First-principles data

kesterite Cu2ZnGeTe4, Al(Ge) center, at the allowed chemical potentials that minimize its formation energy by r²SCAN+rVV10 with HSE06 band edges => formation energy with Fermi level at valence band top (charge 0) 0.33 eV, formation energy with Fermi level at valence band top (charge -1) 0.35 eV
trigonal BiSnSbO6 (P-31c, No. 163), Mn(Sn) center, at the allowed chemical potentials that minimize its formation energy by r²SCAN with HSE06 band edges (remark: further charges may be stable) => formation energy with Fermi level at valence band top (charge -1) 2.01 eV, formation energy with Fermi level at valence band top (charge -2) 4.68 eV, formation energy with Fermi level at valence band top (charge -3) 8.97 eV